DFT results

Calculations on PtNiSi2 (Pmc21) with PET-MAD-S 1.6 (machine-learned potential) yield a unit-cell volume of 106.9 Å³, a number of atoms in the cell of 8 and a volume per atom of 13.37 Å³. With PET-MAD-S 1.6+D3(BJ) (machine-learned potential), we obtain for C<sub>6</sub>H<sub>4</sub>INO (P2<sub>1</sub>, #4) a unit-cell volume of 336.0 Å³, a number of formula units Z of 2 and a volume per atom of 12.92 Å³. With r²SCAN, we obtain for CsRb<sub>2</sub>Cu<sub>3</sub>(AsO<sub>4</sub>)<sub>2</sub> (R-3m, #166) a unit cell volume (hexagonal axes) of 869.8 Å³ and a number of atoms in the cell of 48. With GGA-PBE, we obtain for C49 ZrSi<sub>2</sub> a cell volume of 201.7 Å³ and a number of atoms in the cell of 12. With PET-MAD-S 1.6 (machine-learned potential), we obtain for AlGa<sub>5</sub>N<sub>6</sub> (P31m, #157) a unit cell volume (Z = 1) of 134.5 Å³. Calculations on rhombohedral CsGeBr3 (R3m) with RPBE (remark: it relaxed far from the starting structure) yield a volume of the unit cell (hexagonal axes, 15 atoms) of 753.3 Å³. Calculations on Ba<sub>3</sub>B<sub>2</sub>Ti<sub>3</sub>O<sub>12</sub> (P-62m, #189) with GGA-PBEsol yield a volume of the unit cell of 252.1 Å³ and a number of atoms in the cell of 20. Calculations on K<sub>2</sub>OsTaO<sub>6</sub> (Imma, #74) with r2SCAN+rVV10 yield a volume of the unit cell of 571.2 Å³ and a number of formula units Z of 4.